Crystal, Symmetry, Functional, Result
thulium nickel silicide (TmNi2Si2), "I4/mmm, tetragonal", r²SCAN, volume of the conventional unit cell (Z = 2) 144.1 Å³
hafnium molybdenum phosphide (HfMoP2), "Imm2, orthorhombic", PBE, volume of the conventional unit cell 129.8 Å³; number of formula units Z 2; volume per atom 16.22 Å³
rhombohedral perovskite BiAlO3, -, r²SCAN, "volume of the conventional unit cell (hexagonal axes, Z = 6) 332.7 Å³"
Ti2TaNbNi2Ge10, "I4/mmm, tetragonal", SevenNet-l3i5 (machine-learned potential), volume of the conventional unit cell 526.5 Å³; number of formula units Z 2
Sr3GeSe4, "Pmn21, orthorhombic", r2SCAN+rVV10, volume of the conventional unit cell 470.4 Å³; number of formula units Z 2; volume per atom 29.40 Å³
rhombohedral LaMnO3, -, MACE-MPA-0 (machine-learned potential), "volume of the conventional unit cell (hexagonal axes, 30 atoms) 376.0 Å³; volume per atom 12.53 Å³"
Cd2Hg4SeS5, "Cm, monoclinic", AM05, volume of the conventional unit cell (Z = 2) 615.5 Å³; volume per atom 25.65 Å³
NbSnS2Se2, "P-3m1, trigonal", vdW-DF3-opt1, volume of the conventional unit cell 131.3 Å³; number of atoms in the cell 6
cesium silver bromide (CsAgBr2), "P4/nmm, tetragonal", r²SCAN, volume of the conventional unit cell (8 atoms) 288.2 Å³
Cu2HfSeS2, "C2/m, monoclinic", r²SCAN, volume of the conventional unit cell (Z = 4) 465.8 Å³
HNiS2, "Cmcm, orthorhombic", PET-OMat-S (machine-learned potential), volume of the conventional unit cell 229.3 Å³; number of atoms in the cell 16; volume per atom 14.33 Å³
Zn(OH)F, "Pnma, orthorhombic", r2SCAN+rVV10, volume of the conventional unit cell 146.4 Å³; number of atoms in the cell 16
TiSn3Te3S5, "Pm, monoclinic", rVV10, volume of the conventional unit cell (Z = 1) 323.6 Å³
neptunium nitride (NpN2), "Fm-3m, cubic", r²SCAN, volume of the conventional unit cell 143.0 Å³; number of atoms in the cell 12
intermetallic RhPt4Al5, "P4/m, tetragonal", r²SCAN, volume of the conventional unit cell 142.1 Å³; number of formula units Z 1
V4WFe, Cmmm, r²SCAN, volume of the conventional unit cell (12 atoms) 156.5 Å³